Y2CuHfO6 in Pc by r²SCAN => largest site-resolved magnetic moment 0.51 Bohr magnetons, magnetisation μ0M 0.00 T, FM stabilisation energy against the most favourable competing order -108 meV per magnetic atom
Na3GaB4O9 in P21/m by r²SCAN => mean vibrational wavenumber of the Na sublattice 192 cm^-1, mean vibrational wavenumber of the Ga sublattice 255 cm^-1, mean vibrational wavenumber of the B sublattice 886 cm^-1, mean vibrational wavenumber of the O sublattice 552 cm^-1